- Ag8PbMg25In6Te40 (P-4): r2SCAN+rVV10 magnetic moment 0.00 μB/formula unit
- Ga2Al3O8 (C2/m): r²SCAN magnetic moment 1.00 μB/formula unit
- Hg2SeS4 (C2): r²SCAN magnetic moment 0.00 μB/formula unit
- Zr4N3 (I4/mmm): r²SCAN magnetic moment 0.00 μB/formula unit
- Ti4CuAu3 (Pmm2): LDA magnetic moment 0.00 μB/formula unit
- Lu5TiZn6 (Immm): GGA-PBEsol (remark: another spin order may be lower) magnetic moment 0.75 μB/formula unit
- BaSrRu2O6 (Imm2): optB88-vdW (remark: another spin order may be lower) magnetic moment 3.04 μB/formula unit
- hafnium oxide (Pca2_1): r²SCAN magnetic moment 0.00 μB/formula unit
- MgCo4Zn8 (I4/mmm): r²SCAN magnetic moment 5.57 μB/formula unit
- Lu3Zr4Pd4 (I4/mmm): r²SCAN magnetic moment 0.00 μB/formula unit
- C6ON2S4F (Cmc21): r2SCAN+rVV10 (remark: the magnetic order is undecided) magnetic moment 0.61 μB/formula unit
- YBi3O6 (Im-3m): r²SCAN magnetic moment 0.00 μB/formula unit